formula  symmetry  system  lab value  theory  remark  result
tetragonal intermetallic Ti2PdPt  P4/mmm  -  -  DFT-r2SCAN  -  max. atomic-sphere spin moment m_s 0.62 Bohr magnetons
LaAu3Sn2  Immm  -  -  DFT-r2SCAN  -  density of states at the Fermi level with spin-orbit coupling 0.35 per eV per atom
Ba2BiOsO6  R-3  -  -  DFT-HSE06  -  calculated direct band gap 2.38 eV
monoclinic Li2HfZr3N6 (lithium hafnium zirconium nitride)  C2/m  -  -  DFT-r2SCAN  -  volume per atom 12 Å³ per atom
hydrogenated amorphous silicon, with 10% H  -  point defect B_Si, mean over sites, Fermi level at the valence band's top, against α-rhombohedral B and Si  -  DFT-r2SCAN  the same calculation in HSE06 failed its lab check in oxides; a learned potential made the glass  formation energy E^f[X^q] at q = 0 0.83 eV; formation energy E^f[X^q] at q = -1 1.15 eV
Y20Si12C  P2/m  -  -  DFT-r2SCAN  -  C-site V_zz -0.07 ×10²¹ V/m²; (V_xx − V_yy)/V_zz at the C site 0.06
tetragonal VSrHO2  P4/mmm  -  -  DFT-r2SCAN  -  wavenumber shift per unit pressure of the highest-lying mode 26.2 cm-1/GPa; mode gamma of the highest-energy phonon 2.47; lowest mode Grüneisen constant from 50 cm-1 upwards -0.08; incompressibility 135 GPa
β-K2Te2  -  at 300 K  -  r2SCAN+rVV10  -  third-order force as a percentage of the second-order force for classical thermal displacements 29; percentage contribution of four-phonon processes to the scattering of heat-carrying phonons 14; coherences' conductivity κ_C as a percentage of total lattice thermal conductivity 13
trigonal Mn4Nb2O9 (manganese niobium oxide)  P-3c1  -  -  revPBE  in its own antiferromagnetic order  magnetic moment per atom 0.0 μB/atom
Hf2PdZn  P4/mmm  -  -  DFT-r2SCAN  -  density of states at the Fermi level with spin-orbit coupling 0.80 per eV per atom
monoclinic VKTeO5  P21/c  -  -  DFT-r2SCAN  -  E_hull 0.0 meV/atom; energy of cohesion 4.75 eV/atom; density 4.01 g/cm3; formation energy with SOC -1.997 eV/atom
cubic intermetallic Mg3NbFeCo  F-43m  -  -  DFT-r2SCAN  -  enthalpy of formation 0.1 eV/atom
trigonal intermetallic Nb3WFe8  P3m1  -  -  r2SCAN + spin-orbit coupling  -  magnetic polarization J (spin only) 1.35 T
RhAuAl2  Amm2  -  -  DFT-r2SCAN  -  minimum Rh–Al interatomic distance 2.56 Å; minimum Au–Al interatomic distance 2.67 Å
tetragonal intermetallic Nb2FeIn  P4/mmm  -  -  DFT-r2SCAN  -  real dielectric function ε_1(633 nm) 2.8; Im(ε) at 633 nm 27
anti-PbO-type CoSe  -  -  CoSe (P63/mmc): formation enthalpy -14.6 kcal/mol (298 K)  r2SCAN+rVV10  -  enthalpy of formation -0.2 eV/atom